Calculated properties

NbTa5N3 (space group Cm, #8)
functional: DFT-PBE
unit cell volume: 242.7 Å³
number of formula units Z: 2

BiGaMg6 (space group Amm2, #38)
functional: DFT-r2SCAN
unit cell volume: 361.9 Å³
number of formula units Z: 2

Co6MoTi (space group I4/mmm, #139)
functional: DFT-r2SCAN
unit cell volume: 178.2 Å³
number of formula units Z: 2

WV (space group Cmmm, #65)
functional: MACE-MPA-0 (machine-learned potential)
unit cell volume: 59.71 Å³
number of atoms in the cell: 4

Ag6YCa (space group Pm-3, #200)
functional: DFT-r2SCAN
unit cell volume (Z = 1): 162.0 Å³
volume per atom: 20.25 Å³

Ni2NBr (space group P3m1, #156)
functional: PET-OMat-S (machine-learned potential)
unit cell volume: 57.73 Å³
number of formula units Z: 1

TiZrTe6 (space group Pm, #6)
functional: r2SCAN+D3(BJ)
unit cell volume (8 atoms): 226.4 Å³

Sc2Y4ZnMgN2 (space group I4/mmm, #139)
functional: vdW-DF-C09
unit cell volume: 404.2 Å³
number of formula units Z: 2

Ag2SrBa8 (space group C2/m, #12)
functional: DFT-r2SCAN
unit cell volume: 1234 Å³
number of atoms in the cell: 22
volume per atom: 56.08 Å³

GaCoF6 (space group R-3)
functional: DFT-r2SCAN
unit cell volume (hexagonal axes): 279.6 Å³
number of formula units Z: 3
volume per atom: 11.65 Å³

CuAgF8 (space group C2/m, #12)
functional: DFT-PBE
unit cell volume (40 atoms): 603.6 Å³
volume per atom: 15.09 Å³

WHfO4 (space group I4_1md, #109)
functional: HSE12s
unit cell volume: 281.8 Å³
number of atoms in the cell: 24

CrB-type PdZr
functional: vdW-DF-cx
unit cell volume: 148.7 Å³
number of formula units Z: 4
volume per atom: 18.59 Å³

Co3Mn2Y (space group P6/mmm, #191)
functional: DFT-r2SCAN
unit cell volume (Z = 1): 89.64 Å³

IrZrSi (space group P-62m, #189)
functional: DFT-PBEsol
unit cell volume: 141.6 Å³
number of atoms in the cell: 9
volume per atom: 15.74 Å³

Fe4H (space group I-42m, #121)
functional: DFT-r2SCAN
unit cell volume: 97.70 Å³
number of formula units Z: 2

Rh2Si (space group P-62m, #189)
functional: DFT-r2SCAN
unit cell volume: 121.1 Å³
number of formula units Z: 3
volume per atom: 13.46 Å³

WPtSe4 (space group P2/m, #10)
functional: rev-vdW-DF2
unit cell volume: 129.4 Å³
number of atoms in the cell: 6

fcc Co
functional: DFT-PBE
remark: doubtful
unit cell volume: 41.03 Å³
number of atoms in the cell: 4

In3Tl3Au6Ba2 (space group Pm, #6)
functional: DFT-PBEsol
unit cell volume (14 atoms): 342.1 Å³
volume per atom: 24.43 Å³

TiZrHfS6 (space group P312, #149)
functional: rVV10
unit cell volume (9 atoms): 196.4 Å³

FeSnF7 (space group Cmc21)
functional: DFT-PBE
unit cell volume: 581.8 Å³
number of formula units Z: 4
volume per atom: 16.16 Å³

CuZn (space group Pmmn)
functional: HISS
remark: doubtful: it relaxed to a cell whose proportions differ from the given one's by over 8%
unit cell volume: 51.97 Å³
number of formula units Z: 2

SnGe (space group P6_3mc, #186)
functional: DFT (LDA)
unit cell volume (4 atoms): 112.9 Å³
volume per atom: 28.23 Å³